First-principles data

Within r2SCAN+rVV10, C$_4$H$_6$CdN$_8$S$_2$ in P2$_1$/c is found to have a mean Bader charge (Cd) of 1.14 e, a mean Bader charge (C) of 0.56 e, a mean Bader charge (N) of -0.45 e, a mean Bader charge (H) of 0.09 e and a mean Bader charge (S) of -0.16 e. Free holes in orthorhombic Bi$_2$SiO$_5$ in Cmc2$_1$ was studied in HSE06 with spin–orbit coupling, where its Seebeck coefficient at 300 K (doping 1e+18 per cm³) equals 590 μV/K, its Seebeck coefficient at 300 K (doping 1e+19 per cm³) equals 393 μV/K, its Seebeck coefficient at 300 K (doping 1e+20 per cm³) equals 204 μV/K and its Seebeck coefficient at 300 K (doping 1e+21 per cm³) equals 74 μV/K. An O atom occupying a N lattice site (site 1 of 4) in ordered Hf$_{0.125}$Zr$_{0.875}$N in P$\bar{6}$m2 (x_O = 12.5%) was studied in r²SCAN, where its lattice constant a equals 3.175 Å, its lattice constant c equals 22.04 Å, its mean distance from the doped site to its 6 nearest neighbours equals 2.343 Å and its change in volume per atom equals 0.173 %. Within r2SCAN+rVV10, MnSbSe$_2$Br in Pnma is found to have a vibrational free energy (50 K) of 22 meV/atom, a vibrational free energy (100 K) of 15 meV/atom, a vibrational free energy (200 K) of -11 meV/atom, a vibrational free energy (298 K) of -48 meV/atom, a vibrational free energy (600 K) of -208 meV/atom and a vibrational free energy (1000 K) of -479 meV/atom.